{"formula": "Ba5Fe4S11", "sg": "Pmn21", "case": "(100) face, outermost layer S, subsurface Ba and BaS, from the bulk band edges", "xc": "r2SCAN+rVV10", "surface IP [eV]": 4.25}
{"formula": "Rb8ZrMo6O24", "sg": "C2/m", "case": "(11-1) face, outermost layer a half layer of O, subsurface O, from the bulk band edges", "xc": "r2SCAN", "surface IP [eV]": 6.15}
{"formula": "tetragonal YNbO4", "sg": "I41/a", "case": "(101) surface, ending in YO over O, O, Nb, O, O, Nb, O, O, YO and O, from the bulk band edges", "xc": "HSE06", "surface IP [eV]": 6.51}
{"formula": "Sn2OF5", "sg": "C2/m", "case": "(001) face, outermost layer a half layer of Sn, subsurface F, from the bulk band edges", "xc": "r2SCAN", "surface IP [eV]": 7.01}
{"formula": "Ag2GaBSe4", "sg": "I-4", "case": "(102) surface, ending in 2 Se over Ag2GaBSe, from the bulk band edges", "xc": "HSE06", "surface IP [eV]": 6.01}
{"formula": "BeP2O6", "sg": "C2221", "case": "(110) face, outermost layer O, subsurface O, P, O and BePO, from the bulk band edges", "xc": "r2SCAN", "surface IP [eV]": 10.79}
{"formula": "C22H24CuN4O4", "sg": "P-1", "case": "(010) face, outermost layer H (out of C2H), subsurface CH2, 2 C (out of C2H) and H, from the bulk band edges", "xc": "HSE06", "surface IP [eV]": 6.11}
{"formula": "Ag2CdGeSe2Te2", "sg": "Fmm2", "case": "(110) face, 9.2 Å slab", "xc": "r2SCAN", "surface IP [eV]": 5.36}
{"formula": "ordered SrSe0.8Te0.2", "sg": "I4/m", "case": "(100) face, 5.0 Å slab", "xc": "HSE12s+SOC", "surface IP [eV]": 4.86}
{"formula": "CaBi2O4", "sg": "C2/m", "case": "(10-1) face, outermost layer O, subsurface O and Bi, from the bulk band edges", "xc": "HSE06", "surface IP [eV]": 6.78}
{"formula": "ordered GaAs0.875P0.125", "sg": "F-43m", "case": "(110) face, outermost layer Ga4As4, subsurface Ga4As3P, from the bulk band edges", "xc": "r2SCAN", "surface IP [eV]": 5.15}
{"formula": "BaZnGeSe4", "sg": "Ama2", "case": "(010) face, outermost layer a half layer of Ba, subsurface Se, from the bulk band edges", "xc": "r2SCAN+rVV10", "surface IP [eV]": 4.20}